formula  space group  case  functional  remark  result
triclinic lithium titanium oxyphosphate  -  -  r²SCAN  -  energy above hull (E_hull) 14 meV per atom; crystal binding energy relative to isolated atoms 5.81 eV/atom; density 3.18 g/cm3
Hf-Zr-Rh compound Hf₃ZrRh₂  P4/mmm, tetragonal  -  PET-MAD-S 1.6 (machine-learned potential)  without LO-TO splitting  highest phonon wavenumber at q = 0 (without LO–TO splitting) 167 1/cm
Li₂ZrAs₂ (lithium zirconium arsenide)  P3̄m1, trigonal  -  r²SCAN  -  interband transition threshold 0.61 eV; fraction of incident sunlight absorbed by an opaque specimen 58 %; T_vis of a 10 nm film 42 %; spectral extent of optical hyperbolicity 0.00 eV; absorptive part ε_2 of the interband dielectric function averaged from 800 to 2500 nm 10
Ni4(PO4)3  I-42d  -  r2SCAN+U  -  net spin moment 0.4 μB/atom
Mg-La-Y compound MgLa₂Y  P4mm, tetragonal  (1 1 0) surface, 7.8 Å film  HISS  -  D(E) averaged from about 0.2 eV below to about 0.2 eV above E_F 1.134 states/eV per atom
BiPdScSe₃ (bismuth palladium scandium selenide)  P2₁/m, monoclinic  -  r2SCAN+rVV10  -  4p orbital population per Se atom (occupied states) 4.6; Se 4p-band center vs. VBM (occupied states) -2.85 eV
MoNi₂B₄ (molybdenum nickel boride)  Immm, orthorhombic  -  r²SCAN  -  C44 98.0 GPa; C55 67.7 GPa; C66 166 GPa
TaNiGa  F-43m  -  r²SCAN  -  formation energy -0.4 eV/atom
Mn₂FeTa₆O₁₈ (manganese iron tantalum oxide)  C2/m, monoclinic  -  r2SCAN+U  -  shortest Ta–O distance 1.97 angstrom; shortest Fe–O distance 2.08 angstrom; shortest Mn–O distance 2.13 angstrom
barium hexafluoroplumbate(IV) (BaPbF₆)  R3̄, rhombohedral  Al incorporated on the Pb sublattice, in the growth that favours it most  r2SCAN with HSE06 band edges  further charges may be stable  E_f(q = -1, E_F = E_VBM) 3.88 eV
Ni9IrZn2  P4/mmm  -  r²SCAN  -  Ir-site μ_spin magnitude (incl. SOC) 0.68 μ_B; net spin magnetisation including spin-orbit coupling 5.13 μB per formula unit
Fe-Mn-Ni compound FeMnNi₃  Imm2, orthorhombic  -  HSE  doubtful: it includes the strain energy of another functional's geometry  formation energy -0.1 eV/atom